Q: What does PET-OMat-S (machine-learned potential) give for Ti4PdAu (space group P4/mmm)?
A: The unit cell volume is 100.4 Å³ and the number of atoms in the cell is 6.

Q: What does HSE06 hybrid DFT give for hexagonal Ga2S3 (space group P61)?
A: The cell volume (30 atoms) is 665.2 Å³.